First-principles data

Within DFT-r2SCAN, GePtS (space group P213) is found to have a conventional cell volume of 206.2 Å³ and a number of formula units Z of 4. Within r2SCAN+rVV10, Bi2MgSr (space group I4/mmm) is found to have a cell volume V (Z = 4) of 504.3 Å³.